Computed values

With r²SCAN + spin-orbit coupling, we obtain for holes in ZnGeAsP (R3m, No. 160) (remark: The undoped crystal's own electrons and holes change the coefficient by 10 μV/K or more up to 10²⁰ per cm³ at 300 K, up to 10²⁰ at 600 K and up to 10²⁰ at 900 K, and the second set's often at heavier doping and lower temperature too. Those values, of which some even have their sign reversed, hang on the overlap, and on giving electrons and holes the same relaxation time. r2SCAN can close a real gap. HSE06 gives these bands a gap of 0.04 eV) a Seebeck coefficient at 300 K (doping 1e+18 per cm³) of -72 μV/K, a Seebeck coefficient at 300 K (doping 1e+19 per cm³) of -42 μV/K, a Seebeck coefficient at 300 K (doping 1e+20 per cm³) of 94 μV/K and a Seebeck coefficient at 300 K (doping 1e+21 per cm³) of 31 μV/K.
With DFT (r2SCAN), we obtain for sabinaite (Na4Zr2TiO4(CO3)4) a mean Bader basin volume (Na) of 8.5 Å³, a mean Bader basin volume (Zr) of 9.7 Å³, a mean Bader basin volume (Ti) of 6.8 Å³, a mean Bader basin volume (C) of 3.1 Å³ and a mean Bader basin volume (O) of 14.2 Å³.
Calculations on Ti3O3N2 (Cmcm, No. 63) (600 K) with DFT (r2SCAN) yield a lattice thermal conductivity of 5.0 W/(m K), an isotopically pure lattice thermal conductivity of 5.0 W/(m K), a lattice thermal conductivity in 100 nm grains of 3.9 W/(m K), a lattice thermal diffusivity of 1.5 mm²/s, an isochoric heat capacity of 3.30 MJ/(m³ K) and a heat capacity weighted anharmonic linewidth percent of frequency of 6.6.
Calculations on HfSnGeO6 (P321, No. 150) (treated as non-magnetic) with r²SCAN+U+rVV10 yield a calculated band gap of 4.23 eV.